DFT results

ZnLi2O2(0001) surface in #194 / band alignment in G0W0 (on r2SCAN's bands) (remark: from the mean of two faces 2.1 eV apart; the crystal distorts in a learned potential) / surface G₀W₀ ionization energy (IE) of the lowest-energy facet 6.36 eV / electron affinity χ of the lowest-energy surface from G_0W_0 2.36 eV
In2GeTe(110) surface in #122 / band alignment in G0W0 (on r2SCAN's bands) / surface G₀W₀ ionization energy (IE) of the lowest-energy facet 5.31 eV / surface electron affinity χ at the G_0W_0 level 4.87 eV